DFT results

crystal	symmetry	theory	remark	energy of mixing from CsRb2InBr4 and CsRb2InCl4 in the P2/m structure [meV/atom]
monoclinic CsRb$_{2}$InBrCl$_{3}$	Pm	r2SCAN meta-GGA	doubtful: the cell and its end members may not have kept one structure	4.813